Within hybrid DFT (HSE06), the (0001) face of InTe (indium monotelluride) (R3m) (terminated by Te over In, from the bulk band edges) is found to have a surface ionization energy of 5.0 eV.